First-principles data

[HSE06] CaLaZnIn in Imm2: volume of the unit cell (8 atoms) = 226.7 Å³
[MACE-MPA-0 (machine-learned potential)] Ti2Zn2C in R-3m, No. 166: volume of the conventional unit cell (hexagonal axes, 15 atoms) = 216.2 Å³, volume per atom = 14.42 Å³